First-principles data

## (NH4)3Ga2(PO4)3 (No. 15)
DFT (r2SCAN) results
number of electrons in occupied 2p states per N atom: 4.2
DOS-weighted average of E − E_VBM over occupied N 2p states: -7.12 eV
number of electrons in occupied 1s states per H atom: 0.5
DOS-weighted average of E − E_VBM over occupied H 1s states: -7.23 eV
number of electrons in occupied 4s states per Ga atom: 0.5
DOS-weighted average of E − E_VBM over occupied Ga 4s states: -7.39 eV

## C7H9LiO9S (No. 2)
r2SCAN+rVV10 results
number of electrons in occupied 1s states per H atom: 0.4
DOS-weighted average of E − E_VBM over occupied H 1s states: -7.77 eV
number of electrons in occupied 2p states per C atom: 2.4
DOS-weighted average of E − E_VBM over occupied C 2p states: -5.51 eV
number of electrons in occupied 2p states per O atom: 4.8
DOS-weighted average of E − E_VBM over occupied O 2p states: -4.98 eV

## RbNaHfS3 (No. 15)
r2SCAN+rVV10 results
number of electrons in occupied 4p states per Rb atom: 6.0
DOS-weighted average of E − E_VBM over occupied Rb 4p states: -10.00 eV
number of electrons in occupied 5d states per Hf atom: 2.6
number of electrons in occupied 3p states per S atom: 4.9
DOS-weighted average of E − E_VBM over occupied S 3p states: -1.72 eV

## Ba3Ir (No. 65)
r2SCAN+rVV10 results
number of electrons in occupied 5p states per Ba atom: 6.0
barium 5p band centre (filled states only, Fermi level at zero): -13.98 eV
number of electrons in occupied 5d states per Ir atom: 8.9
iridium 5d band centre (filled states only, Fermi level at zero): -1.75 eV

## Sc8SiAs3Te4 (No. 166)
DFT (r2SCAN) results
number of electrons in occupied 4p states per As atom: 4.1
arsenic 4p band centre (filled states only, Fermi level at zero): -3.38 eV
number of electrons in occupied 5s states per Te atom: 1.7
tellurium 5s band centre (filled states only, Fermi level at zero): -12.34 eV
number of electrons in occupied 5p states per Te atom: 4.7
tellurium 5p band centre (filled states only, Fermi level at zero): -3.95 eV

## HfZrBiP (P63mc)
DFT (r2SCAN) results
number of electrons in occupied 5d states per Hf atom: 3.2
hafnium 5d band centre (filled states only, Fermi level at zero): -2.82 eV
number of electrons in occupied 4d states per Zr atom: 3.2
zirconium 4d band centre (filled states only, Fermi level at zero): -2.58 eV
number of electrons in occupied 6s states per Bi atom: 1.6
bismuth 6s band centre (filled states only, Fermi level at zero): -11.19 eV

## Rb2CrSnBr6 (I4/mmm)
r2SCAN+U+rVV10 results
number of electrons in occupied 4p states per Rb atom: 6.0
rubidium 4p band centre (filled states only, Fermi level at zero): -11.91 eV
number of electrons in occupied 3d states per Cr atom: 4.7
chromium 3d band centre (filled states only, Fermi level at zero): -2.59 eV
number of electrons in occupied 5s states per Sn atom: 1.9
tin 5s band centre (filled states only, Fermi level at zero): -6.36 eV

## Hf3Rh2Pd (No. 123)
DFT (r2SCAN) results
number of electrons in occupied 5d states per Hf atom: 2.9
hafnium 5d band centre (filled states only, Fermi level at zero): -3.08 eV
number of electrons in occupied 4d states per Rh atom: 8.3
rhodium 4d band centre (filled states only, Fermi level at zero): -3.41 eV
number of electrons in occupied 4d states per Pd atom: 9.2
palladium 4d band centre (filled states only, Fermi level at zero): -4.04 eV